{"compound": "PdCu2Zn6", "space_group": "P-62m", "method": "DFT (r2SCAN)", "mean net atomic charge of Pd from Bader analysis [e]": -0.63, "mean net atomic charge of Cu from Bader analysis [e]": -0.24, "mean net atomic charge of Zn from Bader analysis [e]": 0.18}
{"compound": "ScZrCu₃", "space_group": "C2/m", "method": "DFT (r2SCAN)", "Im ε_inter at ħω = 0.5 eV": 68, "Im ε_inter at ħω = 0.75 eV": 51, "Im ε_inter at ħω = 1 eV": 43, "Im ε_inter at ħω = 1.25 eV": 35, "Im ε_inter at ħω = 1.5 eV": 29, "Im ε_inter at ħω = 2 eV": 17}
{"compound": "Mg₂CdSeS₂", "space_group": "Cmc2₁", "system": "Al substituting for Mg (AlMg)", "method": "hybrid DFT (HSE06)", "(0/+1) donor level above the valence band [eV]": 3.38, "(0/+1) donor level below the conduction band [eV]": 0.06}
{"compound": "Zr₅TiRh₆", "space_group": "C2/m", "method": "DFT (r2SCAN)", "elastic stiffness C46 [GPa]": 2.6}